First-principles data

Sc3Se4 (C2/m), start: r²SCAN by G₀W₀@r²SCAN => excited-electron lifetime at 2 eV from one-shot GW 1.7 fs, electron IMFP at 2 eV (G0W0) 0.2 nm, inelastic lifetime τ of 2 eV holes in the G0W0 approximation 20.6 fs, G0W0 hole inelastic mean free path at 2 eV 6.5 nm, electron IMFP at 5 eV (G0W0) 1.1 nm